Simulation summary

## rock-salt CaS [Fm-3m], under uniaxial strain of +1% in the [001] direction
r²SCAN+rVV10 results
calculated band gap: 2.77 eV
experimental value: unstrained CaS (Fm-3m): band gap = 4.4 eV

## NaLiCoS2 [P3m1]
r²SCAN+rVV10 results
density: 2.93 g/cm³
energy above competing phases: 3 meV/atom
cohesive energy: 3.82 eV/atom

## RbLuF4 [Cmcm]
PBE0 results
calculated band gap: 8.96 eV

## RbLuHfO4 [P2/c]
hybrid DFT (HSE06) results
calculated least direct gap: 5.36 eV
density: 6.50 g/cm³

## TiH [P-42m]
DFT (r2SCAN) results
calculated band gap: 0.00 eV

## NbW3 [Pm-3m]
DFT (PBE) results
volume: 17.0 Å³/atom

## LuPd2Pb [Fm-3m], constrained to the LuPd2Sn lattice
DFT (PBEsol) results
mean distance to the nearest neighbour: 2.867 Å
mean distance from the Pb site to its 8 nearest neighbours: 2.867 Å

## Be3B [P-3m1]
DFT (PBE) results
density: 2.10 g/cm³
energy above competing phases: 373 meV/atom
cohesive energy: 4.00 eV/atom
states at Fermi level: 0.21 per eV per atom

## SrTl3 [Fm-3m], wavelength: 532, thickness: 10
PBEsol, for the best-conducting or the mean polarisation results
energy of the lowest plasmon for the best-conducting or the mean polarisation: 9.70 eV

## K3Ta3O6(BO3)2 [P-62m]
DFT (r2SCAN) results
density: 5.54 g/cm³
energy above competing phases: -17 meV/atom
cohesive energy: 6.51 eV/atom
experimental value: density = 5.61 g/cm³ (single crystal, measured density)

## K2W4O13 [C2]
DFT (r2SCAN) results
calculated band gap: 2.45 eV

## SnZnSe2 [R3m], sheet, 1 layer
PBE+D3(BJ) results
cleavage energy: 0.37 J/m2